{"formula": "NiAuAs2", "sg": "P-3m1", "xc": "r²SCAN", "plasma frequency [eV]": 5.76, "rms Fermi velocity [×10⁵ m/s]": 7.64, "resistivity times mean free path [×10⁻¹⁶ Ω m²]": 11.8, "lowest plasma frequency [eV]": 4.75, "highest plasma frequency [eV]": 6.21, "resistivity times mean free path along best axis [×10⁻¹⁶ Ω m²]": 10.3}
{"formula": "orthorhombic Sr₂FeScO₅", "sg": "No. 36", "xc": "r²SCAN+U", "mean phonon frequency (Sr) [cm-1]": 150, "mean phonon frequency (Fe) [cm-1]": 268, "mean phonon frequency (Sc) [cm-1]": 266, "mean phonon frequency (O) [cm-1]": 387}
{"formula": "stannite Cu₂HgSnTe₄", "xc": "r²SCAN+rVV10", "wavelength (dip in reflectance) [nm]": 550, "reflectance (dip in reflectance) [%]": 33}
{"formula": "hexagonal Zr₃AsP₂", "sg": "No. 194", "xc": "r²SCAN", "volume [Å³ per atom]": 19.2}
{"formula": "rhombohedral CsCu₂PtCl₈", "sg": "No. 148", "xc": "r²SCAN+U+rVV10", "electrons per atom (filled shells, Cl 3p)": 5.4, "band centre from the Fermi level (filled shells, Cl 3p) [eV]": -2.91}
{"formula": "monoclinic Y₆Sb₅Te", "sg": "No. 12", "xc": "r²SCAN+rVV10", "energy of formation [eV per atom]": -1.47}
{"formula": "triclinic Cu₂HgCl₃I", "sg": "No. 1", "xc": "r²SCAN", "hole mass (harmonic mean over directions) [m_e]": 1.312, "highest zone-centre vibration of the computed cell [cm⁻¹]": 237.6}
{"formula": "monoclinic AuInGa₄", "sg": "No. 12", "xc": "r²SCAN", "width of hyperbolic range [eV]": 0.00, "mean interband ε2 from 800 to 2500 nm": 91}
{"formula": "orthorhombic hafnium dioxide", "sg": "No. 29", "case": "(Ta_Hf–La_Hf) defect complex", "xc": "r²SCAN", "remark": "the host may rearrange around La_Hf–Ta_Hf(+2)", "transition level above valence band (+2/+1) [eV]": -0.13}
{"formula": "orthorhombic Ba₃Dy₂P₄S₁₆", "sg": "No. 60", "xc": "r²SCAN+D4", "energy of formation [eV per atom]": -1.40}
{"formula": "hexagonal LiLaGe", "sg": "No. 189", "xc": "r²SCAN", "field gradient Vzz (Li) [×10²¹ V/m²]": 0.06, "field gradient Vzz (La) [×10²¹ V/m²]": 12.9, "field gradient's asymmetry (La)": 0.19}
{"formula": "In3Al2N2P3", "sg": "R3m", "xc": "PET-OMAD-S (machine-learned potential)", "volume [Å³ per atom]": 19.1}
{"formula": "1T-platinum disulphide", "xc": "rev-vdW-DF2", "calculated least direct gap [eV]": 0.67}
{"formula": "orthorhombic Mg₂Cu₃Zn₃", "sg": "No. 38", "xc": "r²SCAN", "density [g/cm³]": 6.331, "mean distance to the nearest neighbour [Å]": 2.575, "lattice constant a [Å]": 2.756, "lattice constant b [Å]": 11.94, "lattice constant c [Å]": 6.943, "mean distance from the Cu site to its 12 nearest neighbours [Å]": 2.698}
{"formula": "rhombohedral CaRuIr₂Ga₄", "sg": "No. 166", "xc": "r²SCAN", "volume [Å³ per atom]": 16.7}
{"formula": "tetragonal zinc aluminum sulfide", "sg": "No. 111", "experiment": "ZnAl2S4 (wurtzite, P63mc): density 2.63 g/cm³ (prepared at 1100 C, pycnometry)", "xc": "r²SCAN", "energy above hull [meV/atom]": 16, "cohesive energy [eV/atom]": 4.11, "density [g/cm³]": 2.85}
{"formula": "K4Au7Ge2", "sg": "R-3m", "xc": "r²SCAN", "interband ε2 (3 eV)": 9.6, "interband ε2 (5 eV)": 3.4}
{"formula": "monoclinic Ca₃NiZn", "sg": "No. 12", "xc": "r²SCAN", "interband ε2 (3 eV)": 5.6, "interband ε2 (5 eV)": 2.6}
{"formula": "monoclinic Pt₄S₄Se₃Te", "sg": "No. 6", "case": "Bi_S (site 3 of 4), 1 in 8", "xc": "r²SCAN+D3(BJ)", "lattice constant a [Å]": 6.441, "lattice constant b [Å]": 3.728, "lattice constant c [Å]": 10.13, "mean distance from the doped site to its 3 nearest neighbours [Å]": 2.724, "change in volume per atom [%]": 1.279}
{"formula": "InGaAlAs3", "sg": "P3m1", "case": "+1.5% uniaxial strain along [0001]", "xc": "r²SCAN+D3(BJ)", "calculated band gap [eV]": 0.64}
{"formula": "ZrMnGa5", "sg": "P4/mmm", "xc": "r²SCAN", "elastic constant (C11) [GPa]": 174, "elastic constant (C12) [GPa]": 26.0, "elastic constant (C13) [GPa]": 79.6, "elastic constant (C33) [GPa]": 152, "elastic constant (C44) [GPa]": 61.0, "elastic constant (C66) [GPa]": 46.3}
{"formula": "orthorhombic BaSrSi (101)", "sg": "No. 62", "case": "top layer Ba, then Si", "xc": "r²SCAN", "tensile surface stress averaged over directions [N/m]": 0.2}
{"formula": "orthorhombic NiAsSe", "sg": "No. 29", "xc": "r²SCAN", "mean Bader charge (Ni) [e]": 0.28, "mean Bader charge (As) [e]": 0.09, "mean Bader charge (Se) [e]": -0.38}
{"formula": "orthorhombic SrHo₂S₄", "sg": "No. 62", "case": "at 600 K", "xc": "r²SCAN", "frequency below which heat is carried (50%) [cm-1]": 40, "frequency below which heat is carried (90%) [cm-1]": 104}
{"formula": "Rb3HfF7", "sg": "Cm", "xc": "HSE06", "calculated band gap [eV]": 8.05}
{"formula": "Rb3SmP2S8", "sg": "P21", "case": "(10-2) surface, ending in S over 2 S, from the bulk band edges", "xc": "r²SCAN+rVV10", "remark": "4f levels left out", "surface ionization energy [eV]": 5.15}
{"formula": "hexagonal ZrPdAg", "sg": "No. 194", "xc": "r²SCAN", "energy of formation [eV per atom]": -0.42}
{"formula": "orthorhombic ScHfPt₂", "sg": "No. 63", "xc": "r²SCAN", "quadrupole coupling size (Hf) [MHz]": 344, "highest NQR line (Hf) [MHz]": 72.9}
{"formula": "orthorhombic Pt₁₀PbSi", "sg": "No. 47", "xc": "HISS", "volume [Å³ per atom]": 15.4}
{"formula": "tetragonal PbTiO3", "sg": "P4mm", "case": "Co on Ti's site", "xc": "r²SCAN with HSE06 band edges", "emission width at 300 K (hole capture at charge -2) [eV]": 0.59}
{"formula": "orthorhombic silver metasilicate", "sg": "No. 19", "xc": "r²SCAN", "calculated band gap [eV]": 1.03}
{"formula": "tetragonal Li₂CaPaF₈", "sg": "No. 82", "xc": "r²SCAN+rVV10", "density [g/cm³]": 4.88, "energy above competing phases [meV/atom]": -7, "cohesive energy [eV/atom]": 5.50}